First-principles data

| Crystal | Theory | Work of separation (WoS) [J/m2] | Smallest cross-interface atomic separation [Å] | Interface dipole barrier [eV] |
|---|---|---|---|---|
| Cmcm TlI(010) on Pm-3m LaAlO3(110) | r2SCAN+rVV10 | 0.584 | 2.53 | -0.0671 |